crystal; space group; system; method; remark; enthalpy of formation [eV/atom]; observed
Nb2ReTc; Fm-3m, No. 225; -; r2SCAN meta-GGA; -; -0.39; -
VCrFeSb3; R3c, No. 161; -; r2SCAN meta-GGA; -; -0.06; -
BaAg2TiSe4; I222; -; DFT-LDA; doubtful: it includes the strain energy of another functional's geometry; -0.95; -
BaNiN; Pnma; -; r2SCAN meta-GGA; -; -0.57; -
Ta2Si3Te; P4/nmm, No. 129; -; r2SCAN+rVV10; -; -0.34; -
Mg4BeH4(BH4)6; P-4, No. 81; -; r2SCAN meta-GGA; -; -0.21; -
Ta2WNiSe; P4/nmm, No. 129; -; r2SCAN+rVV10; -; -0.33; -
Sm3SbO7; Amm2; -; r2SCAN meta-GGA; -; -3.17; -
CsSbF6; R-3; -; r2SCAN+rVV10; -; -2.84; -
MgNiSe2; P-3m1, No. 164; -; r2SCAN meta-GGA; -; -0.84; -
BeSiSe3; P42/mnm, No. 136; -; r2SCAN+rVV10; -; -0.66; -
Na2ZrBr6; P-31m; -; r2SCAN+rVV10; -; -1.66; -
Sc(OH)2Br; C2/m; -; r2SCAN+rVV10; -; -2.07; -
PdZr2S4; Cm; -; vdW-DF3-opt2; -; -1.41; -
ordered W0.5Mo0.5C; Imm2, No. 44; -; DFT (PBEsol); -; -0.24; -
ZnSiN2; R3m, No. 160; -; DFT (PBEsol); -; -0.62; -
Ag2Se; R-3m; -; r2SCAN+rVV10; -; 0.12; Ag2Se (α, P212121): formation enthalpy -38.7 kJ/mol (298 K, from 1045-1166 K vapour pressures, torsion Knudsen)
GdCrTeO6; P-31c; -; r2SCAN+U; -; -2.38; -
KInP2; P21; -; r2SCAN+rVV10; -; -0.46; -
Ta2MoN3; R32, No. 155; -; MACE-MPA-0 (machine-learned potential); -; -0.84; -
Li3ZnScS4; Pm, No. 6; -; r2SCAN meta-GGA; -; -1.55; -
CaYN2H; R3m, No. 160; -; r2SCAN+rVV10; -; -1.32; -
GaTaO4; Pc, No. 7; -; r2SCAN+rVV10; -; -2.72; -
SrGa3; P63/mmc, No. 194; treated as non-magnetic; DFT (PBE); -; -0.38; -